{"compound": "Zn2GaO2N", "space_group": "Cmc21", "system": "Zn vacancy", "method": "r2SCAN with HSE06 band edges", "FWHM at 300 K of the luminescence from hole capture by a centre of charge -2 [eV]": 0.50}
{"compound": "orthorhombic barium silver scandium sulfide (BaAgScS3)", "space_group": "Pnma", "system": "zirconium substitutional on scandium (Zr_Sc)", "method": "r2SCAN with HSE06 band edges", "remark": "further charges may be stable", "FWHM at 300 K of the luminescence from hole capture by a centre of charge 0 [eV]": 0.30}
{"compound": "3C-SiC", "space_group": "F-43m", "system": "Al on C's site", "method": "r2SCAN with HSE06 band edges", "remark": "further charges may be stable", "FWHM at 300 K of the luminescence from hole capture by a centre of charge -1 [eV]": 0.38}
{"compound": "PKU-5 (Al4B6O15)", "system": "Ho on Al's site, site 9b at 0.02 0.77 0.06", "method": "r2SCAN with HSE06 band edges", "emission linewidth at 300 K for electron capture by the +1 charge state [eV]": 0.94}